DFT results

Hf₄Ir₃V [I4/mmm, #139] by r²SCAN => highest NQR transition frequency for V 0.021 MHz
monoclinic O₂Zr, substitutional N on the O site, Wyck. 4e, frac. coords 0.05 0.76 0.02, defect's lowest-energy growth limit by r2SCAN with HSE06 band edges (remark: further charges may be stable) => E_form (EF at midgap) 1.22 eV
N₃SnY₄ [P6₃/mmc, #194] by r²SCAN (remark: metallic, and in good metals electrons carry most of the heat) => B/G ratio 1.47, speed of longitudinal sound waves 6.29 km/s, transverse sound velocity 3.76 km/s, mean sound speed 4.16 km/s, Debye temp. 476 K, minimum lattice thermal conductivity κ_min 1.1 W/(m·K)
AsMgPSn [I2₁2₁2₁, #24], Sn monovacancy, at the allowed chemical potentials that minimize its formation energy by r2SCAN+rVV10 with HSE06 band edges (remark: further charges may be stable) => E_form (EF at midgap) 2.09 eV
Ga₂O₄Sr [P2₁/c, #14], substitutional Li on the Sr site, at (0.22, 0.61, 0.23) on a 4e lattice site by r2SCAN with HSE06 band edges (remark: further charges may be stable) => emission linewidth at 300 K for electron capture by the 0 charge state 0.73 eV
CuH₆IrNa₂ [P-3m1, #164] by r²SCAN => magnitude of the Cu quadrupole coupling constant 57.2 MHz, highest NQR transition frequency for Cu 28.6 MHz, H-site Vzz 1.08 ×10²¹ V/m², H-site field-gradient asymmetry parameter 0.11, magnitude of the H quadrupole coupling constant 0.075 MHz, highest NQR transition frequency for H 0.058 MHz
Pb2SnSe2Te [P-3m1] by r²SCAN (remark: without LO-TO splitting) => highest-frequency Γ mode without LO–TO splitting 141 1/cm
HfMgSc [P4/nmm, #129] by MACE-MPA-0 (machine-learned potential) (remark: without LO-TO splitting) => highest-frequency Γ mode without LO–TO splitting 217 1/cm
Ba₂MnSe₃ [Pnma, #62], at T = 300 K by r2SCAN+rVV10 => median mean free path of heat carriers 22 nm, median heat-carrier speed 1.7 km/s, median relaxation time of heat-carrying phonons 13 ps
C₁₂H₃₈B₄N₂O₆ [P-1, #2] by r2SCAN+rVV10 => calculated smallest direct gap 5.99 eV
HfMoTa [Imma, #74] by r²SCAN => magnitude of the Ta quadrupole coupling constant 339 MHz, highest NQR transition frequency for Ta 71.7 MHz, Mo-site Vzz 5.25 ×10²¹ V/m², Mo-site field-gradient asymmetry parameter 0.27, magnitude of the Mo quadrupole coupling constant 2.79 MHz, highest NQR transition frequency for Mo 0.827 MHz
C6H12N2S4 [P-1], at 2 GPa by r2SCAN+D3(BJ) => cell parameter a 5.546 angstrom, unit cell dimension b 6.352 angstrom, c lattice constant 7.334 angstrom, density 1.743 g/cm^3, mean NN distance 1.202 angstrom, d_min(H–first shell) 1.030 angstrom